DFT results

We ran DFT-r2SCAN on Ba2Pd2Cu (space group C2/c) and found that its Ba 5d contribution to N(E$_{F}$) in states per eV per Ba atom is 0.46, its Pd 4d contribution to N(E$_{F}$) in states per eV per Pd atom is 0.11 and its Cu 3d contribution to N(E$_{F}$) in states per eV per Cu atom is 0.064. We ran DFT-r2SCAN on NbFePd6 (space group P4/mmm) and found that its Nb 4d contribution to N(E$_{F}$) in states per eV per Nb atom is 0.37, its Fe 3d contribution to N(E$_{F}$) in states per eV per Fe atom is 1.35 and its Pd 4d contribution to N(E$_{F}$) in states per eV per Pd atom is 0.091.